Task: estimate the r²SCAN result for NdCuO2 (space group R-3m) (remark: 4f moments left out).
Answer: magnetic moment 0.00 μB per formula unit

Task: estimate the r²SCAN result for SrMnVO$_{5}$ (space group Pbam).
Answer: total magnetic moment per formula unit 0.00 μB